| compound | symmetry | functional | result |
|---|---|---|---|
| ScCuSe$_{2}$ | P3m1 | PET-MAD-S 1.6 (machine-learned potential) | unit cell volume 96.24 Å³; number of atoms in the cell 4 |
| AgLuO | P4/nmm | SOGGA | unit cell volume 100.9 Å³; number of atoms in the cell 6; volume per atom 16.82 Å³ |
| TaGe$_{2}$ | I4/mmm | SevenNet-l3i5 (machine-learned potential) | unit cell volume 99.91 Å³; number of atoms in the cell 6 |
| Ti$_{5}$K$_{9}$ON$_{9}$ | Ima2 | r²SCANh | unit cell volume 1790 Å³; number of formula units Z 4 |
| bcc Au | - | DFT (PBE) | unit cell volume 36.05 Å³; number of atoms in the cell 2 |
| GdO$_{2}$ | Fm$\bar{3}$m | SevenNet-l3i5 (machine-learned potential) | unit cell volume (Z = 4) 167.0 Å³ |
| Ga-II | I$\bar{4}$3d | SevenNet-l3i5 (machine-learned potential) | unit cell volume 228.1 Å³; number of atoms in the cell 12 |
| Pd3BiSbTe2 | P3m1 | r²SCAN+rVV10 | unit cell volume (Z = 1) 160.0 Å³ |